First-principles data

orthorhombic lithium chromate(V) (No. 19) was studied in r2SCAN+U, where its specific isochoric heat capacity c_v at T = 298 K equals 1.04 J g⁻¹ K⁻¹.
Cs3FeS3 (Cmce) was studied in r2SCAN, where its Weiss constant θ equals -627 K.
orthorhombic FrHgSe3Tm (No. 63) was studied in r2SCAN+rVV10 shifted to the HSE06 gap, where its static refractive index n(0) equals 2.44, its electronic part of the relative permittivity (ε_el) equals 5.97, its refractive index n (λ = 589 nm) equals 2.66, its long-wavelength refractive-index anisotropy equals 0.216, its birefringence (λ = 589 nm) equals 0.313 and its photon energy hν at the 1 per micron onset of direct absorption equals 2.36 eV.
cubic OsTa3 (No. 223) was studied in r2SCAN, where its density equals 17.94 g/cm^3, its signed distance to the hull of all other phases (positive above) equals -68 meV per atom, its cohesive energy (E_coh) equals 8.37 eV/atom and its D(E_F) equals 0.60 per eV per atom.
orthorhombic CClN (No. 59) (at 3 GPa) was studied in r2SCAN+D3(BJ), where its lowest optical-branch frequency at the BZ center (negative for an imaginary mode) equals 93.28 cm^-1.
trigonal AsCrHgO6 (No. 149) was studied in r2SCAN+U, where its V/N equals 11.4 A^3/atom.
Within r2SCAN, CuZnV2O7 (C2) is found to have a C11 of 64.4 GPa, a C12 of 42.5 GPa, a C13 of 43.8 GPa, a C22 of 147 GPa, a C23 of 76.4 GPa and a C33 of 151 GPa.
LaYNi4Ga2 (P-6m2) was studied in HLE17, where its mean density of states in a window of roughly ±0.2 eV centred on E_F equals 0.731 states/eV per atom.